Calculated properties

crystal & symmetry & method & result \\
\hline
trigonal ordered Ge0.75Si0.25 & P-3m1 & HSE06 & calculated band gap 0.8 eV \\
tetragonal ordered MgS0.2Te0.8 & I-4 & r²SCAN & lowest optical phonon at the zone centre (negative if imaginary) 66.05 cm⁻¹; mean electronic relative permittivity 4.820; long-wavelength refractive index (mean over directions) 2.196; birefringence (extraordinary less ordinary index) -0.003 \\